{"compound": "Tl₃AsTe₃", "space_group": "P2₁3", "system": "(201) surface", "method": "r2SCAN+rVV10", "surface energy [J m-2]": 0.35}
{"compound": "Rb₃BAs₂", "space_group": "C2/c", "system": "(110) surface, t_film = 6.5 Å", "method": "HSE06 hybrid DFT", "surface energy [J m-2]": 0.20}
{"compound": "CaIrP", "space_group": "I41md", "system": "(100) surface, 8.3 Å film", "method": "DFT (PBEsol)", "surface energy [J m-2]": 1.23}
{"compound": "BaAgBi", "space_group": "P6₃/mmc", "system": "(101̄3) surface", "method": "r2SCAN meta-GGA", "remark": "perhaps lowered by a distortion", "surface energy [J m-2]": 0.61}
{"compound": "BaLaAu3", "space_group": "Cmcm", "system": "(111) surface", "method": "r2SCAN meta-GGA", "surface energy [J m-2]": 0.67}
{"compound": "HgSnSe", "space_group": "P3m1", "system": "(112̄0) surface, t_film = 8.3 Å", "method": "DFT (PBEsol)", "surface energy [J m-2]": 0.30}
{"compound": "Mg₂Al₄B₂O₁₁", "space_group": "C2/c", "system": "(110) surface", "method": "r2SCAN meta-GGA", "surface energy [J m-2]": 1.33}
{"compound": "CaMg2H6", "space_group": "P4/mmm", "system": "(100) surface", "method": "r2SCAN+rVV10", "surface energy [J m-2]": 0.56}